First-principles data

formula, symmetry, case, theory, remark, result
(100) Ca2 Cu1 Pd2 surface, "Immm, #71", slab thickness = 8.5 Å, rev-vdW-DF2, doubtful: it includes the strain energy of another functional's geometry, surface energy 1.10 J/m²
La3IrIn2, Cmmm, 193Ir Mössbauer spectrum, r2SCAN, -, isomer shift against Ir metal (Ir) 3.62 mm/s